Compound & Space group & Case & Method & Remark & Result \\
\hline
cubic SiGe(110)/cubic ThO$_2$(110) interface & - & - & r2SCAN+rVV10 & - & work of separation 1.78 J/m²; shortest distance across 1.73 Å; interface dipole 3.53 eV \\
Au2 Ga2 Gd1 Sr1 & P$\bar{3}$m1, No. 164 & - & MACE-MPA-0 (machine-learned potential) & - & lowest optical phonon at the zone centre (negative if imaginary) 57.05 cm⁻¹ \\
SbTe & P-3m1 & Mo substituting for Sb (site 1 of 3), 1 in 18 & HSE06+D3(BJ) & doubtful & substitution energy 0.1 eV \\
amorphous H44Si31C25 at 2.086 g/cm³ & - & - & r2SCAN+rVV10 & a learned potential made the glass & Young's modulus 98.3 GPa; mean bond length 1.882 Å; formation energy 0.00225 eV/atom; pressure 2.8 GPa \\
Na$_8$P$_8$O$_{24}$·6H$_2$O & P$\bar{1}$, No. 2 & - & r2SCAN with spin–orbit coupling & - & valence spin splitting 0.00 meV; valence spin splitting coefficient α 0.00 eV Å; conduction spin splitting 0.00 meV; conduction spin splitting coefficient α 0.00 eV Å \\
Pnma MoGe2(100) on Fm-3m Al(100) & - & - & r2SCAN+rVV10 & - & work of separation 2.29 J/m²; shortest distance across 2.41 Å; contact potential 0.550 eV \\
Sn5As4P & I4/mmm & - & r²SCAN & - & bulk modulus 74 GPa \\
lanthanum aluminate (LaAlO$_3$) & P$\bar{1}$, No. 2 & - & r²SCAN & - & hole mass (at 8° from a) 4.4 m_e; hole mass (at 15° from [011]) 6.6 m_e; hole mass (at 12° from [01−1]) 29 m_e \\
Bi3 Ca1 Pd4 Sr2 & P$\bar{4}$m2, No. 115 & - & r2SCAN+rVV10 & - & permittivity at 633 nm (ε1) -0.37; permittivity at 633 nm (ε2) 11 \\
trirutile-type Bi$_2$MgO$_6$(110)/cubic AlAs(110) interface & - & - & r2SCAN+rVV10 & - & work of separation 4.56 J/m²; shortest distance across 1.72 Å; interface dipole 1.90 eV \\
LaIn3S6 & P21/m & - & HSE & - & theoretical least direct gap 2.05 eV; theoretical band gap with spin-orbit coupling 2.00 eV \\
P1 S2 Zr2(0001) slab & R$\bar{3}$m, No. 166 & S-terminated, with Zr beneath & r2SCAN+rVV10 & - & work function 5.6 eV \\
Ba2 Cd4 Ge1 Si3 Sr2 & I4mm, No. 107 & at the lattice parameters of Ba$_2$Sr$_2$Mg$_4$Si$_3$Ge & PET-OMAD-S (machine-learned potential) & - & lowest optical phonon at the zone centre (negative if imaginary) 62.98 cm⁻¹ \\
YSc3O6 & P21/m & - & r²SCAN & - & distance to the next valence band 0.33 eV \\
B2 YIr & Pm-3m & - & revPBE & - & spin moment of Ir 0.00 μB \\
Mg3Rh3Zn & Cmmm & - & r²SCAN & - & absorption of a small sphere in water (400 to 700 nm) 22 μm²/μm³; absorption of a small sphere in water (700 to 1350 nm) 7.6 μm²/μm³ \\
2H-niobium diselenide(0001) slab & P6$_3$/mmc, No. 194 & Se-terminated, with Nb beneath & r2SCAN+rVV10 & - & moment within spheres of topmost atoms (Nb) 0.56 μB \\
Ti4ON3 & Pm-3m & - & PBEsol+DMFT at 600 K, paramagnetic & - & mass enhancement by DMFT 1.26; electronic heat capacity coefficient γ by DMFT, per formula unit 11.2 mJ/(mol K²); instantaneous local moment by DMFT 1.456 μB; lasting local moment by DMFT 0.15 μB; paramagnet's gap by DMFT 0.0 eV \\
europium(II) thiocyanate (Eu(SCN)$_2$) & C2/c, No. 15 & - & r²SCAN & - & theoretical least direct gap 0.98 eV \\
Ca2 La1 Mg1 & I4/mmm, No. 139 & - & r²SCAN & metallic, and in good metals electrons carry most of the heat & bulk over shear modulus 1.50; longitudinal sound speed 4.08 km/s; transverse sound speed 2.43 km/s; mean sound speed 2.69 km/s; Debye temperature 240 K; minimum lattice thermal conductivity 0.45 W/(m K) \\
Br2 O1 Pa1 & R3m, No. 160 & - & r2SCAN+rVV10 & - & exfoliation energy 15.3 meV/Å²; exfoliation energy 49 meV/atom; layer work function 4.83 eV; layer net moment 1 μB per formula unit \\
Ca1 F4 Sr1 & P4/mmm, No. 123 & (001) plane strained biaxially by -3% & r²SCAN & - & theoretical band gap 7.6 eV \\
Ge1 Se2 Sn1 & P3m1, No. 156 & neutral Ge-on-Sn antisite (site 2 of 3), relative to the pure elements, supercell of 36 atoms & r²SCAN & - & formation energy 0.4 eV \\
Hf6 Pt1 Se2 & P31m, No. 157 & S substitutional on Se, 1/12 substitution & r²SCAN & - & lattice constant a 7.445 Å; lattice constant c 3.634 Å; mean distance from the doped site to its 9 nearest neighbours 2.805 Å; change in volume per atom -0.426 % \\